Simulation summary

[hybrid DFT (HSE06)] defect chalcopyrite Ga2S4Zn: calculated smallest direct gap = 3.55 eV, calculated band-gap energy (incl. SOC) = 3.52 eV
[DFT (r2SCAN)] Hf2MoPd intermetallic (space group P4/mmm): bulk modulus = 164 GPa
[DFT (r2SCAN)] BCa3O3Sb (space group P6_3/mmc): ΔEf = -2.60 eV/atom
[DFT (r2SCAN)] AgC3NO4 (space group Pbca): bulk modulus = 38 GPa
[DFT (r2SCAN)] NbCoIr intermetallic (space group P6_3/mmc): resistivity × MFP, worst axis = 26.5 ×10⁻¹⁶ Ω m²
[DFT (r2SCAN)] Ta4Ga2N (space group Pbam): unit-cell parameter a = 7.205 angstrom, b lattice parameter = 9.864 angstrom, lattice constant c = 3.039 angstrom
[DFT (r2SCAN)] Mo3PtB3 (molybdenum platinum boride) (space group Cmcm): unscreened Drude plasma energy = 3.79 eV, minimum principal-axis bare plasma energy ħω_p,min = 3.44 eV, solar-weighted absorptance of an optically thick sample = 38 %, visible light transmittance of a 10 nm film = 16 %, hyperbolic bandwidth = 0.00 eV, ⟨ε2^inter⟩ (800–2500 nm) = 52
[r2SCAN+rVV10] Sc2N (scandium nitride) (space group Fd-3m): shear modulus of elasticity = 67 GPa, Young's modulus (Y) = 168 GPa
[DFT (r2SCAN)] NaLiMnSe2 (sodium lithium manganese selenide) (space group P3m1): effective mass of electrons in the (001) plane = 2.2 m₀, electron effective mass me* along the c direction = 12 m₀
[DFT (r2SCAN)] CaCu2Sn2 (space group C2/m): interband contribution to ε2 at 0.5 eV = 19, interband contribution to ε2 at 0.75 eV = 19, interband contribution to ε2 at 1 eV = 18, interband contribution to ε2 at 1.25 eV = 14, interband contribution to ε2 at 1.5 eV = 14, interband contribution to ε2 at 2 eV = 17
[DFT (r2SCAN)] Mg2InSbO6 (space group R3): frequency of the highest polar LO mode = 729 cm⁻¹
[HSE06 + SOC] AsCdP (space group I2_12_12_1): undoped electrical conductivity over relaxation time along the a axis at 600 K = 0.00015 ×10¹⁸ per Ω m s, undoped electrical conductivity over relaxation time along the a axis at 900 K = 0.012 ×10¹⁸ per Ω m s, σbb/τ at zero doping and T = 600 K = 3.4e-05 ×10¹⁸ per Ω m s, σbb/τ at zero doping and T = 900 K = 0.0030 ×10¹⁸ per Ω m s, ratio of c-axis electrical conductivity to relaxation time at 600 K without doping = 5.3e-05 ×10¹⁸ per Ω m s, ratio of c-axis electrical conductivity to relaxation time at 900 K without doping = 0.0047 ×10¹⁸ per Ω m s
[DFT (r2SCAN)] Sr2Ca intermetallic (space group Cmcm): cell volume per atom = 51.7 Å3/atom
[DFT (r2SCAN)] Cs4CuAu2Ag intermetallic (space group Pmm2): cell volume per atom = 40.9 Å3/atom
[DFT (r2SCAN)] Co3Si (cobalt silicide) (space group P6_3/mmc), (20-21) slab: surface formation energy = 2.02 J m⁻²
[DFT (r2SCAN)] MgNiP (space group P-62m): ε1 at 633 nm = 7.7, imaginary permittivity ε″ at 633 nm = 8.7
[hybrid DFT (HSE06)] Ba2PtAs2 (barium platinum arsenide) (space group C2/m): calculated band-gap energy (incl. SOC) = 0.00 eV
[DFT (r2SCAN)] Rh2Pt intermetallic (space group P-3m1): L* = 92, CIELAB a* = -1, color parameter b* = 3, colour coordinate C* (CIELAB) = 3
[DFT (r2SCAN)] Sr6BiO8 (strontium bismuth oxide) (space group Fm-3m): ε1 at 633 nm = 4.0, imaginary permittivity ε″ at 633 nm = 0.03
[r2SCAN+rVV10 and HSE06] F2NiO4 (space group Pca2_1): static dielectric constant ε0 = 3.4
[r2SCAN+rVV10] Y6Si2SbTe3 (space group C2/m): EFG Vzz (Si) = 0.33 ×10²¹ V/m², asymmetry parameter of the electric field gradient at Si = 0.70, EFG Vzz (Sb) = 1.49 ×10²¹ V/m², asymmetry parameter of the electric field gradient at Sb = 0.86, absolute value of eQV_zz/h at the antimony nucleus = 19.5 MHz, maximum antimony nuclear quadrupole resonance (NQR) frequency = 5.29 MHz
[DFT (r2SCAN)] YbPd2Ge2 (space group I4/mmm), (001) surface, ending in half a plane of Yb over Ge: half the trace of the surface stress tensor (tensile positive) = 0.6 N/m
[SevenNet-0 (machine-learned potential)] NaRhS2 (sodium rhodium sulfide) (space group P-3m1), +1% uniaxial deformation along [11-20]: cell volume per atom = 18.5 Å3/atom
[DFT (r2SCAN)] Pb4CGe3 (space group P-4m2), +1.5% biaxial strain in the (001) plane: unit-cell parameter a = 4.356 angstrom, lattice constant c = 12.11 angstrom, mass per unit volume = 7.652 g/cm3, nearest-neighbor distance averaged over all atoms = 2.620 angstrom, shortest center-to-vertex distance in the C coordination polyhedron = 2.466 angstrom, maximum first-shell bond length around carbon = 2.466 angstrom